Experimentally, PbSO4 (Pnma) has a formation enthalpy of -919.94 kJ/mol (anglesite, 298 K). We ran B3LYP on anglesite (PbSO4) and found that its formation energy is -1.48 eV per atom.

We ran r2SCAN+rVV10 on Pt3NiO8 (space group R-3m, No. 166) and found that its formation energy is -0.66 eV per atom.

We ran r2SCAN+rVV10 on GaLaBa2S5 (space group Cmc21, No. 36) and found that its formation energy is -2.06 eV per atom.

When NbRhO4 (space group I41md, No. 109) is calculated with DFT (r2SCAN), the formation energy is -2.07 eV per atom.

When WCs2Br4F2 (space group I4/mmm, No. 139) is calculated with r2SCAN+U+rVV10, the formation energy is -1.84 eV per atom.

When NbTaHfC3 (space group Imm2, No. 44) is calculated with DFT-PBEsol, the formation energy is -0.79 eV per atom.

When Sn8Zn4Cd3RuSb16 (space group I-4, No. 82) is calculated with r2SCAN+rVV10, the formation energy is -0.02 eV per atom.

We ran hybrid DFT (HSE06) on ordered Ga0.25Al0.75As (space group P2/m, No. 10) and found that its formation energy is -0.23 eV per atom.

When RuCd3Na3O8 (space group R-3m, No. 166) is calculated with DFT (r2SCAN), the formation energy is -1.30 eV per atom.

When Ca2Au3Ga (space group Cm) is calculated with optB88-vdW (remark: doubtful: it includes the strain energy of another functional's geometry), the formation energy is -0.78 eV per atom.

We ran r2SCAN+U+rVV10 on Cu2AuCl6 (space group C2/c) and found that its formation energy is -0.55 eV per atom.

We ran DFT (r2SCAN) on Co2TaGa (space group Fm-3m) and found that its formation energy is -0.37 eV per atom.

We ran PET-OMat-S (machine-learned potential) on CaBa2B2Se6 (space group C2/m, No. 12) and found that its formation energy is -1.14 eV per atom.

We ran DFT (r2SCAN) on Zn10Au2Ca (space group Fmmm, No. 69) and found that its formation energy is -0.19 eV per atom.

We ran RPA@r2SCAN on Mo5V3 (space group P4/mmm, No. 123) and found that its formation energy is -0.11 eV per atom.

When Al3InN3Sb (space group P3m1, No. 156) is calculated with TM (remark: doubtful: it includes the strain energy of another functional's geometry), the formation energy is -0.92 eV per atom.

We ran r2SCAN+rVV10 on BeSrSbH (space group P3m1, No. 156) and found that its formation energy is -0.75 eV per atom.

We ran DFT (LDA) on Zn3CdSe3Te (space group R3m, No. 160) and found that its formation energy is -0.53 eV per atom.

When ScGaAlN3 (space group P-3m1) is calculated with DFT-PBEsol, the formation energy is -1.14 eV per atom.

When Mn2Pt3Al (space group Cmmm) is calculated with DFT (r2SCAN), the formation energy is -0.87 eV per atom.

When AlAgNi6 (space group P4/mmm, No. 123) is calculated with DFT (r2SCAN), the formation energy is -0.06 eV per atom.

We ran DFT-PBEsol on Ag2GeTeO6 (space group R3, No. 146) and found that its formation energy is -0.93 eV per atom.

When Ti3Cu6Li2GeO12 (space group P-1, No. 2) is calculated with r2SCAN+U, the formation energy is -2.02 eV per atom.

When Zn3AuPdNiZr3 (space group P-6, No. 174) is calculated with DFT (r2SCAN), the formation energy is -0.53 eV per atom.

We ran DFT-PBEsol on VGa3O7 (space group R3m, No. 160) and found that its formation energy is -2.05 eV per atom.

We ran r2SCAN+U+rVV10 on InNiRbCl6 (space group P312, No. 149) and found that its formation energy is -1.47 eV per atom.

We ran DFT (r2SCAN) on Ga5IrRh4 (space group P4/mmm, No. 123) and found that its formation energy is -0.67 eV per atom.

We ran PET-OMat-S (machine-learned potential) on Zn2RhBa (space group R3m, No. 160) and found that its formation energy is -0.33 eV per atom.

We ran DFT (LDA) on SnSeS (space group P4/mbm, No. 127) (remark: doubtful: it includes the strain energy of another functional's geometry) and found that its formation energy is -0.26 eV per atom.

We ran DFT (r2SCAN) on PdMg4 (space group I41/a, No. 88) and found that its formation energy is -0.27 eV per atom.

We ran rMS-RPBEl on Pd6Ge2Si (space group P-62m) and found that its formation energy is -0.67 eV per atom.

When SnFeLaSrO6 (space group Pc, No. 7) is calculated with DFT (r2SCAN) (remark: not the ground state), the formation energy is -2.61 eV per atom.